[r²SCAN+rVV10] orthorhombic AuLaTe₂ in Pbcm, at 300 kelvin: lattice thermal conductivity (a) = 0.75 W/(m K), lattice thermal conductivity (b) = 1.4 W/(m K), lattice thermal conductivity (c) = 1.5 W/(m K)
[DFT-r2SCAN] LiCa3RuO6 in R-3c, at 300 K: lattice thermal conductivity = 3.3 W/(m K), isotopically pure lattice thermal conductivity = 3.3 W/(m K), lattice thermal conductivity in 100 nm grains = 2.7 W/(m K), lattice thermal diffusivity = 1.2 mm²/s, isochoric heat capacity = 2.79 MJ/(m³ K), heat capacity weighted anharmonic linewidth percent of frequency = 4.3
[DFT-r2SCAN] AgZn2GaSe4 in I-42m, at 300 K: lattice thermal conductivity = 3.2 W/(m K), isotopically pure lattice thermal conductivity = 3.2 W/(m K), lattice thermal conductivity in 100 nm grains = 1.8 W/(m K), lattice thermal diffusivity = 1.9 mm²/s, isochoric heat capacity = 1.66 MJ/(m³ K), heat capacity weighted anharmonic linewidth percent of frequency = 2.1
[DFT-r2SCAN] La2ScTaO7 in Imma, at 300 K: lattice thermal conductivity (a) = 2.0 W/(m K), lattice thermal conductivity (b) = 2.1 W/(m K), lattice thermal conductivity (c) = 1.6 W/(m K)
[DFT-r2SCAN] IrSbP in P21/c, at 600 K: lattice thermal conductivity = 16 W/(m K), isotopically pure lattice thermal conductivity = 16 W/(m K), lattice thermal conductivity in 100 nm grains = 8.6 W/(m K), lattice thermal diffusivity = 7.3 mm²/s, isochoric heat capacity = 2.16 MJ/(m³ K), heat capacity weighted anharmonic linewidth percent of frequency = 0.83
[r²SCAN+rVV10] MoO3-II in P21/m, at 600 K: lattice thermal conductivity = 4.8 W/(m K), isotopically pure lattice thermal conductivity = 4.8 W/(m K), lattice thermal conductivity in 100 nm grains = 4.1 W/(m K), lattice thermal diffusivity = 1.6 mm²/s, isochoric heat capacity = 3.01 MJ/(m³ K), heat capacity weighted anharmonic linewidth percent of frequency = 4.4
[DFT-r2SCAN] EuPS3 in P21/c, at 600 K: lattice thermal conductivity = 0.86 W/(m K), isotopically pure lattice thermal conductivity = 0.86 W/(m K), lattice thermal conductivity in 100 nm grains = 0.67 W/(m K), lattice thermal diffusivity = 0.51 mm²/s, isochoric heat capacity = 1.70 MJ/(m³ K), heat capacity weighted anharmonic linewidth percent of frequency = 5.3
[DFT-r2SCAN] Ti2CN in P4/mmm, at 600 K (remark: metallic, and in good metals electrons carry most of the heat; by r2SCAN, their part is 48 W/(m K) at 300 K; the lattice part leaves out scattering by electrons, so may be too high): lattice thermal conductivity = 17 W/(m K), isotopically pure lattice thermal conductivity = 18 W/(m K), lattice thermal conductivity in 100 nm grains = 12 W/(m K), lattice thermal diffusivity = 4.4 mm²/s, isochoric heat capacity = 3.85 MJ/(m³ K), heat capacity weighted anharmonic linewidth percent of frequency = 1.8
[DFT-r2SCAN] rhombohedral PtCdSr₃O₆ in R3̄c, at 300 kelvin: lattice thermal conductivity = 4.4 W/(m K), isotopically pure lattice thermal conductivity = 4.4 W/(m K), lattice thermal conductivity in 100 nm grains = 3.2 W/(m K), lattice thermal diffusivity = 1.8 mm²/s, isochoric heat capacity = 2.44 MJ/(m³ K), heat capacity weighted anharmonic linewidth percent of frequency = 2.3
[DFT-r2SCAN] orthorhombic Ta₂Ca₃O₈ in Cmce, at 300 kelvin: lattice thermal conductivity (a) = 5.4 W/(m K), lattice thermal conductivity (b) = 3.5 W/(m K), lattice thermal conductivity (c) = 4.6 W/(m K)
[r²SCAN+rVV10] tetragonal Ba₂HI₂F in P4̄m2, at 300 kelvin: lattice thermal conductivity (a) = 2.6 W/(m K), lattice thermal conductivity (b) = 2.6 W/(m K), lattice thermal conductivity (c) = 1.5 W/(m K)
[r²SCAN+rVV10] monoclinic CdMgTe₂ in Cm, at 300 kelvin: lattice thermal conductivity (a) = 4.0 W/(m K), lattice thermal conductivity (b) = 4.5 W/(m K), lattice thermal conductivity (c) = 4.1 W/(m K)